DFT results

## Ti3RuPd4 [P4/mmm]
r2SCAN+D3(BJ)-ATM results
cell volume: 119.3 Å³
number of atoms in the cell: 8
volume per atom: 14.91 Å³

## ScAuSi [F-43m, #216]
r2SCAN results
cell volume (12 atoms): 233.3 Å³